Calculated properties

rock-salt ScN (Fm-3m) | DFT-PBEsol | mean linear thermal expansion coefficient at 300 K 7.682 10⁻⁶/K | mean Grüneisen parameter at 300 K 1.767 | heat capacity at constant pressure at 300 K 38.10 J/(mol K) | entropy at 298.15 K 29.66 J/(mol K) [experiment: linear thermal expansion coefficient 8.1 10⁻⁶/K (Debye-Scherrer X-ray diffraction), heat capacity 37 J/(mol K), standard entropy 29.7 J/(mol K) (cubic, 298 K)]
Lu2Au2Sn (P4_2/mnm) | DFT-r2SCAN | energy above hull 38 meV/atom | cohesive energy 4.62 eV/atom | states at Fermi level 0.26 per eV per atom | unenhanced Sommerfeld coefficient 3.05 mJ/(mol K²) | density 13.01 g/cm³ | formation energy with spin-orbit coupling -0.893 eV/atom
Tl2Pu2Br7 (Cmmm) | r²SCAN+rVV10 | energy above hull 43 meV/atom | cohesive energy 3.61 eV/atom | states at Fermi level 0.74 per eV per atom | unenhanced Sommerfeld coefficient 19.1 mJ/(mol K²) | density 6.43 g/cm³ | formation energy with spin-orbit coupling -1.487 eV/atom
Ru2Al3 (Fmmm) | PBEsol+DMFT | electronic heat capacity coefficient γ 3.100 mJ/(mol K²)
ScRuGe (Pnma) | DFT-r2SCAN | energy above hull 77 meV/atom | cohesive energy 5.51 eV/atom | states at Fermi level 0.86 per eV per atom | unenhanced Sommerfeld coefficient 6.09 mJ/(mol K²) | density 7.23 g/cm³
CaAg2TeS4 (Imma) | DFT-r2SCAN | energy above hull 103 meV/atom | cohesive energy 3.32 eV/atom | states at Fermi level 0.05 per eV per atom | unenhanced Sommerfeld coefficient 0.96 mJ/(mol K²) | density 4.98 g/cm³ | formation energy with spin-orbit coupling -0.573 eV/atom
Tl2NiSnTe4 (I-42m) | PBEsol+DMFT | electronic heat capacity coefficient γ 38.296 mJ/(mol K²)
MgHfCuAu (F-43m) | DFT-r2SCAN | energy above hull 33 meV/atom | cohesive energy 4.22 eV/atom | states at Fermi level 0.43 per eV per atom | unenhanced Sommerfeld coefficient 4.04 mJ/(mol K²) | density 11.26 g/cm³ | formation energy with spin-orbit coupling -0.398 eV/atom
Zr2Ag3Au2 (Cmmm) | DFT-r2SCAN | energy above hull 96 meV/atom | cohesive energy 4.08 eV/atom | states at Fermi level 0.62 per eV per atom | unenhanced Sommerfeld coefficient 10.22 mJ/(mol K²) | density 11.46 g/cm³ | formation energy with spin-orbit coupling -0.267 eV/atom
Y2MgRh4Sn3 (P-4m2) | DFT-r2SCAN | energy above hull 128 meV/atom | cohesive energy 4.86 eV/atom | states at Fermi level 0.56 per eV per atom | unenhanced Sommerfeld coefficient 13.2 mJ/(mol K²) | density 7.91 g/cm³ | formation energy with spin-orbit coupling -0.707 eV/atom
(10-10)-oriented AuCoS2 surface (R-3m), 5.7 Å film | PBEsol+DMFT | electronic heat capacity coefficient γ 3.784 mJ/(mol K²)
SnV2S5Te (P3m1) | PBEsol+DMFT | electronic heat capacity coefficient γ 41.805 mJ/(mol K²)
BaIrAl2 (Cmcm) | DFT-r2SCAN | energy above hull 0.0 meV/atom | cohesive energy 4.77 eV/atom | states at Fermi level 0.40 per eV per atom | unenhanced Sommerfeld coefficient 3.80 mJ/(mol K²) | density 6.63 g/cm³ | formation energy with spin-orbit coupling -0.678 eV/atom
KNb8O14 (Pbam) | DFT-r2SCAN | energy above hull 0.0 meV/atom | cohesive energy 6.67 eV/atom | states at Fermi level 0.14 per eV per atom | unenhanced Sommerfeld coefficient 7.6 mJ/(mol K²) | density 5.88 g/cm³
Y2O2(O2) (C2/m) | DFT-r2SCAN | isochoric heat capacity (50 K) 12.6 J/(mol K) | isochoric heat capacity (100 K) 44.4 J/(mol K) | isochoric heat capacity (200 K) 94.2 J/(mol K) | isochoric heat capacity (298 K) 117.6 J/(mol K) | isochoric heat capacity (600 K) 139.8 J/(mol K) | isochoric heat capacity (1000 K) 145.8 J/(mol K)
SrCoCuZn (R3m), on the lattice of SrPdCuZn | PBEsol+DMFT | electronic heat capacity coefficient γ 11.780 mJ/(mol K²)
Hf2MoCu (Fm-3m) | DFT-r2SCAN | lowest optical phonon at the zone centre (negative if imaginary) 145.6 cm⁻¹ | mean linear thermal expansion coefficient at 300 K 7.846 10⁻⁶/K | mean Grüneisen parameter at 300 K 1.580 | heat capacity at constant pressure at 300 K 98.96 J/(mol K) | entropy at 298.15 K 150.88 J/(mol K)
MgFeInO4 (Imma) | r²SCAN+U | isochoric heat capacity (50 K) 13.3 J/(mol K) | isochoric heat capacity (100 K) 45.5 J/(mol K) | isochoric heat capacity (200 K) 104.3 J/(mol K) | isochoric heat capacity (298 K) 134.4 J/(mol K) | isochoric heat capacity (600 K) 162.4 J/(mol K) | isochoric heat capacity (1000 K) 170.1 J/(mol K)
cubic spinel ZnGa2O4 | r²SCAN, quasi-harmonic to first order, at constant pressure, with the electrons' part, if any | heat capacity at constant pressure at 300 K by r2SCAN 133.0 J/(mol K)
Ba4NpTa3O12 (Im-3m) | DFT-r2SCAN | energy above hull 75 meV/atom | cohesive energy 6.69 eV/atom | states at Fermi level 0.36 per eV per atom | unenhanced Sommerfeld coefficient 16.8 mJ/(mol K²) | density 8.63 g/cm³ | formation energy with spin-orbit coupling -3.171 eV/atom
SmCuO3 (Pm-3m) | PBEsol+DMFT | electronic heat capacity coefficient γ 3.200 mJ/(mol K²)
CaSc2Cu9 (R-3m) | DFT-r2SCAN | energy above hull 22 meV/atom | cohesive energy 3.94 eV/atom | states at Fermi level 0.64 per eV per atom | unenhanced Sommerfeld coefficient 18.2 mJ/(mol K²) | density 6.62 g/cm³
BaAg2Se2 (I4/mmm) | DFT-r2SCAN | lowest optical phonon at the zone centre (negative if imaginary) 47.62 cm⁻¹ | mean linear thermal expansion coefficient at 300 K 24.32 10⁻⁶/K | thermal expansion coefficient across the c axis at 300 K 29.85 10⁻⁶/K | thermal expansion coefficient along the c axis at 300 K 13.25 10⁻⁶/K | mean Grüneisen parameter at 300 K 2.371 | heat capacity at constant pressure at 300 K 128.85 J/(mol K)
α-Ga4GeO8 | harmonic phonons in HSE06 (as a correction to r²SCAN's) | vibrational entropy at 298 K by HSE06 213 J/(mol K) | harmonic heat capacity at 298 K by HSE06 233 J/(mol K) | ratio of the lowest phonon gap's upper edge to its lower (1 if there is no gap) by HSE06 1.03 | highest phonon at Γ without the LO shift by HSE06 831 cm⁻¹ | most imaginary phonon (negative, or 0 if there is none) by HSE06 0 cm⁻¹ | lowest optical phonon at Γ (negative if imaginary) by HSE06 111 cm⁻¹